compound & symmetry & system & method & remark & result \\
\hline
RhRu$_{6}$Pt & P$\bar{6}$m2 & - & PBEsol+SOC & - & D(E) averaged from about 0.2 eV below to about 0.2 eV above E$_{F}$ 1.009 states/eV per atom \\
CsLuZnTe$_{2}$Se & Cmcm & - & r2SCAN+rVV10 & - & Zn–Se nearest-neighbor distance 2.56 Å; Zn–Te nearest-neighbor distance 2.61 Å; Lu–Se nearest-neighbor distance 2.87 Å; Cs–Se nearest-neighbor distance 3.72 Å \\
MgWMoN$_{4}$ & P2/m & temperature: 300 & DFT-r2SCAN & - & largest principal value of the r2SCAN BTE lattice thermal conductivity tensor at 300 K 87.91 W/(m·K); mean κ$_{lat}$ at 300 K with no phonon–isotope scattering (r2SCAN phonon BTE) 65.94 W/(m·K); 4-phonon to total scattering rate ratio for heat-carrying modes (phonon BTE, r2SCAN, 300 K) 1.5 %; thermal-conductivity-weighted median phonon mean free path at 300 K from r2SCAN BTE calculations 150.8 nm; κ$_{ph}$,a (300 K, r2SCAN BTE) 56.53 W/(m·K); BTE-calculated b-direction phonon thermal conductivity κ$_{ph}$ at 300 K in r2SCAN 87.91 W/(m·K) \\
Y$_{2}$InGa$_{2}$Sb$_{5}$ & I4mm & - & LAK & doubtful & D(E) averaged from about 0.2 eV below to about 0.2 eV above E$_{F}$ 0.393 states/eV per atom \\
CuP$_{2}$ & Pna2$_{1}$ & - & DFT-r2SCAN & - & imaginary part of the dielectric constant due to interband transitions at 0.5 eV 42; imaginary part of the dielectric constant due to interband transitions at 0.75 eV 25; imaginary part of the dielectric constant due to interband transitions at 1 eV 20; imaginary part of the dielectric constant due to interband transitions at 1.25 eV 17; imaginary part of the dielectric constant due to interband transitions at 1.5 eV 13; imaginary part of the dielectric constant due to interband transitions at 2 eV 9.5 \\
C$_{16}$H$_{18}$ & C2/c & - & r2SCAN+rVV10 & - & average Bader charge of C -0.01 e; average Bader charge of H 0.01 e \\
Hf$_{2}$Sn & I4/mcm & keeping the Hf$_{2}$Ge lattice & HSE12+SOC & - & D(E) averaged from about 0.2 eV below to about 0.2 eV above E$_{F}$ 0.251 states/eV per atom \\
Be$_{2}$InO$_{2}$(PO$_{4}$) & C2/c & - & DFT-HSE06 & - & calculated direct band gap 5.18 eV; calculated band gap including spin-orbit coupling 5.16 eV \\
BL TaNi$_{2}$TeSe & - & - & r2SCAN+rVV10 & this method failed a lab check: work of separation & work of separation 0.363 J/m^2 \\
tellurobismuthite (Bi$_{2}$Te$_{3}$) & - & Sn$_{Bi}$ defect, optimal growth conditions for forming the defect & r2SCAN+rVV10 with HSE06 band edges & further charges may be stable & E$_{f}$(q = 0, E$_{F}$ = E$_{VBM}$) 0.39 eV; E$_{f}$(q = -1, E$_{F}$ = E$_{VBM}$) 0.47 eV \\
CuBSe2 & Pna21 & at 300 K & DFT-r2SCAN & - & phonon frequency below which 50% of the heat is carried 41 cm^-1; phonon frequency below which 90% of the heat is carried 81 cm^-1 \\
Ti$_{2}$PtCuGa$_{2}$ & P$\bar{6}$m2 & - & DFT-r2SCAN & - & electric field gradient (EFG) V$_{zz}$ at titanium nuclei -5.46 ×10²¹ V/m²; electric field gradient asymmetry η at the titanium nucleus 0.00; Ti quadrupolar coupling constant C$_{Q}$ (absolute value) 32.6 MHz; highest pure quadrupole resonance frequency of titanium 6.99 MHz; electric field gradient (EFG) V$_{zz}$ at copper nuclei 2.88 ×10²¹ V/m²; electric field gradient asymmetry η at the copper nucleus 0.00 \\